With r²SCAN, we obtain for Pd8AlSe2 in C2/m a formation energy from the elements of -0.35 eV/atom.
With HSEsol, we obtain for PbCd23Be6Se30 in P1 a formation energy from the elements of -0.74 eV/atom.
Calculations on orthorhombic LuCo$_2$B$_2$ in Fddd with r²SCAN yield a formation energy from the elements of -0.49 eV/atom.
Calculations on tetragonal Hf$_5$CuZn$_4$ in P4/mmm with r²SCAN yield a formation energy from the elements of -0.20 eV/atom.